First-principles data

- CdZnSeS in R3m, rhombohedral: DFT (r2SCAN) highest polar longitudinal frequency 303 cm-1
- MgCd2SSe2 in Immm, orthorhombic, (1 0 0) face, film thickness 7.8 Å: DFT (PBEsol) surface electron affinity 4.8 eV
- FeCo4Pd in P3m1, trigonal, with the lattice vectors of FeCo4Ni: DFT (r2SCAN) mean distance to the nearest neighbour 2.441 Å, mean distance from the Pd site to its 12 nearest neighbours 2.541 Å
- Sr2AcUO6 in P2_1/c, monoclinic: r2SCAN+U sizes of spin moments (with spin-orbit coupling, U) 0.84 μB, net spin moment (with spin-orbit coupling) 0.95 μB per formula unit
- La4CS3 in P2/c, monoclinic: DFT (r2SCAN) unscreened plasma energy of free electrons 3.38 eV, least unscreened plasma energy over polarisations 2.74 eV, lowest plasmon 1.50 eV, width of clear window above plasmon 0.00 eV, sunlight absorbed by an opaque piece 61 %, daylight through a 10 nm film 69 %
- SnSbSe4 in C2/m, monoclinic: r2SCAN+rVV10 reflectance (450 nm) 34 %, reflectance (550 nm) 31 %, reflectance (633 nm) 29 %, reflectance (650 nm) 29 %
- InGaAs (In fraction 0.8125)/InP heterojunction on In0.75Al0.25As(001): HSE06 with spin–orbit coupling electron barrier from the first layer into the second 0.433 eV, hole barrier from the first layer into the second 0.370 eV, calculated first layer's gap 0.406 eV, calculated second layer's gap 1.21 eV
- TaV in Pm-3m, cubic, 1/1 superlattice: DFT (PBEsol) resistivity at 300 K 18 μΩ cm
- MoCo in P4/mmm, tetragonal, under biaxial strain of -1% in the (001) plane: BEEF-vdW volume 13 Å³/atom
- TaRhSn in F-43m, electrons: HSE06 with spin–orbit coupling highest power factor over relaxation time (with a coefficient of at least 100 microvolt per K, 600 K) 20 ×10¹⁰ W/(m K² s)
- CuAl2-type diiron boride, double counting: fixed, bands: r2scan, kelvin: 300: r2SCAN+DMFT at 300 K with a fixed double counting, paramagnetic paramagnet's gap by DMFT 0.0 eV, paramagnet's largest lasting local moment along one axis by DMFT 0.72 μB, largest instantaneous local moment along one axis by DMFT 1.95 μB [experimental value: band gap = 0 eV (a metal, no gap)]
- Mg4PdAl in I422, tetragonal: EAM (force field) bulk modulus 59 GPa
- NdRh3B2 in P6/mmm, hexagonal: DFT (r2SCAN) interband ε2 (3 eV) 13, interband ε2 (5 eV) 7.9
- Ti3VAl2 in Cmmm, orthorhombic: DFT (r2SCAN) elastic constant (C11) 223 GPa, elastic constant (C12) 31.8 GPa, elastic constant (C13) 117 GPa, elastic constant (C22) 227 GPa, elastic constant (C23) 107 GPa, elastic constant (C33) 144 GPa
- SnSe3 in P2_1/m, monoclinic: r2SCAN with spin–orbit coupling (remark: The undoped crystal's own electrons and holes change the coefficient by 10 μV/K or more up to 10²⁰ per cm³ at 300 K, up to 10²⁰ at 600 K and up to 10²¹ at 900 K, and the second set's often at heavier doping and lower temperature too. Those values hang on the overlap, and on giving electrons and holes the same relaxation time. r2SCAN can close a real gap. HSE06 gives these bands no gap) undoped conductivity over relaxation time (best conducting, 300 K) 56 ×10¹⁸ per Ω m s, undoped conductivity over relaxation time (best conducting, 600 K) 61 ×10¹⁸ per Ω m s, undoped conductivity over relaxation time (best conducting, 900 K) 69 ×10¹⁸ per Ω m s, undoped conductivity over relaxation time (second, 300 K) 49 ×10¹⁸ per Ω m s, undoped conductivity over relaxation time (second, 600 K) 55 ×10¹⁸ per Ω m s, undoped conductivity over relaxation time (second, 900 K) 65 ×10¹⁸ per Ω m s
- C13H9BrN2 in P-1, triclinic: r2SCAN+rVV10 nearest neighbours (C–H) 1.08 Å, nearest neighbours (C–N) 1.16 Å, nearest neighbours (C–C) 1.36 Å, nearest neighbours (C–Br) 1.91 Å